compound & symmetry & functional & result \\
\hline
3R-ZrCl2 & R3m & BEEF-vdW & unit-cell volume (hexagonal axes, Z = 3) 206.3 Å³ \\
rhombohedral molybdenum iron iridium silicide (MoFeIrSi) & R3m, No. 160 & PET-OMat-S (machine-learned potential) & unit cell volume (hexagonal axes, Z = 3) 159.6 Å³; volume per atom 13.30 Å³ \\
cubic cesium boride (CsB6) & Pm-3m, No. 221 & PBE & cell volume V 82.25 Å³; number of formula units Z 1 \\
tetragonal lithium gadolinium platinum germanide (LiGdPtGe2) & I-4m2, No. 119 & PBEsol & unit cell volume 175.0 Å³; number of formula units Z 2 \\
In2SiGeO7 & Cm & r²SCAN & unit-cell volume (Z = 2) 275.1 Å³; volume per atom 12.50 Å³ \\
cubic Zr-Pd-Sn compound ZrPdSn & F-43m, No. 216 & r²SCAN & unit cell volume 257.4 Å³; number of atoms in the cell 12 \\
HfZrSi2O8 & I-4m2 & MACE-MPA-0 (machine-learned potential) & cell volume (24 atoms) 268.3 Å³ \\
Hf3S2Se3Te & P3m1 & HSE06+D3(BJ) & unit cell volume (9 atoms) 212.1 Å³ \\
D022 TaPd3 & I4/mmm & EAM (force field) & cell volume V 125.9 Å³; number of formula units Z 2 \\
trigonal La-Al-Ga compound LaAl2Ga2 & P-3m1, No. 164 & PBE & volume of the unit cell (5 atoms) 115.9 Å³; volume per atom 23.18 Å³ \\
monoclinic BaCuSbSe3 & P21/m, No. 11 & r²SCAN & volume of the conventional unit cell 329.1 Å³; number of formula units Z 2 \\
MgB2N2 & R-3m & r2SCAN+rVV10 & cell volume V (hexagonal axes, 15 atoms) 107.9 Å³; volume per atom 7.190 Å³ \\
orthorhombic Zr-Mo-Cu compound ZrMoCu6 & Pmm2, No. 25 & PBE & cell volume (8 atoms) 110.1 Å³ \\
Al4Sb3As & R-3m & PBEsol & cell volume (hexagonal axes) 521.8 Å³; number of atoms in the cell 24 \\
monoclinic Mg-Co-Ga compound Mg2Co2Ga3 & C2/m, No. 12 & r²SCAN & unit cell volume (14 atoms) 212.2 Å³; volume per atom 15.16 Å³ \\
rhombohedral CaSb2Te4 & R-3m, No. 166 & HSEsol & volume of the conventional unit cell (hexagonal axes) 670.1 Å³; number of formula units Z 3 \\
Ta6W5Rh & Immm & r²SCAN & unit cell volume (24 atoms) 399.4 Å³; volume per atom 16.64 Å³ \\
tetragonal Al2Au2CuSc2Zn & P-4m2, No. 115 & HSE12 & cell volume 132.9 Å³; number of atoms in the cell 8; volume per atom 16.61 Å³ \\
H2InPO5 & P-1 & PET-MAD-S 1.6 (machine-learned potential) & unit cell volume (Z = 2) 185.8 Å³; volume per atom 10.32 Å³ \\
monoclinic palladium chromium chloride (PdCrCl6) & C2, No. 5 & r2SCAN+U & conventional cell volume (Z = 2) 386.7 Å³ \\
orthorhombic AgInSTe & I212121, No. 24 & MACE-MPA-0+D3(BJ) (machine-learned potential) & unit cell volume (Z = 4) 456.2 Å³ \\
Ca2Rh5Ga2Ge & P4/mbm & r²SCAN & volume of the conventional unit cell 325.2 Å³; number of formula units Z 2; volume per atom 16.26 Å³ \\
LiSrBO3 & P21/c & PBEsol & cell volume V (Z = 4) 278.9 Å³ \\
cubic Fe & Fm-3m, No. 225 & PET-OMat-S (machine-learned potential) & volume of the conventional unit cell 41.32 Å³; number of atoms in the cell 4 \\